First-principles data

Within dielectric-dependent PBE0, amorphous Ga0.8Hf0.2O1.37N0.15 on GaN (remark: a learned potential made the glass) is found to have a calculated electronic band gap of the insulating layer of 4.507 eV.
Within dielectric-dependent PBE0, amorphous Hf0.8Si0.2O2 on monolayer WSe2 (remark: a learned potential made the glass; this method failed its lab check) is found to have a calculated electronic band gap of the insulating layer of 6.599 eV.